Calculated properties

When MgO₂ (magnesium dioxide) [No. 205] (biaxially strained by -3% in the (001) plane) is calculated with hybrid DFT (HSE06), the softest optical mode frequency at q = 0 (negative if unstable) is 217.2 cm-1. When Ca₂VO₃ [No. 71] (at a temperature of 600 K) is calculated with r²SCAN+U, the 50% quantile of the κ_L-weighted phonon frequency distribution is 91 cm-1 and the 90% quantile of the κ_L-weighted phonon frequency distribution is 249 cm-1. We ran OFR2 on cementite (triiron carbide) [No. 62] and found that its formation energy from the elements is 0.1 eV atom⁻¹. Experimentally, it has a formation enthalpy of 25.1 kJ/mol, or 0.065 eV/atom (298 K). We ran DFT (r2SCAN) on CaY₂F₈ [No. 12] and found that its effective hole mass 18° away from the [101̄] direction is 2.5 m_e, its effective hole mass 9° away from the [101] direction is 15 m_e and its b-axis hole effective mass is 18 m_e. We ran r²SCAN with HSE06 band edges on a niobium dopant on a hafnium site (NbHf) in Hf₂N₂S [No. 164] and found that its (+/0) level relative to the valence band maximum is 1.68 eV. We ran DFT (r2SCAN) on Ba₄BiSb₃O₁₀ [No. 1] and found that its ρ is 6.433 g/cm^3, its mean nearest-neighbour distance is 2.132 Å, its a-axis lattice constant is 6.094 Å, its b is 7.293 Å, its c is 7.532 Å and its mean Bi–neighbor distance (4 nearest neighbors) is 2.239 Å. We ran r²SCAN + SOC on MoPt₁₂In₃ [No. 123] and found that its magnetic anisotropy energy density is 0.19 MJ/m³. We ran r²SCAN+rVV10 on C₁₁H₁₂N₄O₃S [No. 2] and found that its K_0 is 17 GPa. When LiCrMo₂O₈ [No. 2] (at a temperature of 300 K) is calculated with r²SCAN+U, the third- to second-order force ratio F_3/F_2 in percent at classical thermal displacements is 14, the 4ph percentage of the scattering rate of heat-carrying modes is 18 and the percentage of κ_lat carried by phonon coherences is 28. We ran r²SCAN+rVV10 on NiBi₃ [No. 62] and found that its shear modulus is 13.6 GPa, its modulus of elasticity is 36.7 GPa, its Poisson's ratio σ is 0.35, its ρ is 10.9 g/cm^3 and its K is 37.1 GPa. Measurements on it find a density of 10.9 g/cm³ (single crystal, X-ray density, X-ray diffraction). We ran HSE06 + SOC on holes in Bi4SnTe7 [P-3m1] and found that its S (600 K, doping 1e+20 cm⁻³) is 142 μV K⁻¹ and its S (600 K, doping 1e+21 cm⁻³) is 36 μV K⁻¹. We ran DFT (r2SCAN) on TiNi₄Al₃ [No. 123] and found that its L* is 75, its colour parameter a* is -2, its b* value is -2 and its C* is 3.